First-principles data

Calculations on ZrScBa2O6 in No. 225 with DFT (r2SCAN) yield a d ln M/d ln V of 0.37 and a B of 141 GPa. Calculations on IrCo2 in No. 12 with DFT (r2SCAN) yield a d ln M/d ln V of 0.65 and a B of 230 GPa. With DFT (r2SCAN), we obtain for Ag2IrY8 in No. 12 a d ln M/d ln V of 1.22 and a B of 57.6 GPa. With r²SCAN+rVV10, we obtain for V2MoSe2S4 in P3m1 a d ln M/d ln V of 0.48 and a B of 32.9 GPa. Calculations on Ti3Se5 in No. 2 with DFT (r2SCAN) yield a d ln M/d ln V of 7.75 and a B of 51.5 GPa. With DFT (r2SCAN), we obtain for Ti8CoAg3 in P4/mmm a d ln M/d ln V of 2.14 and a B of 125 GPa.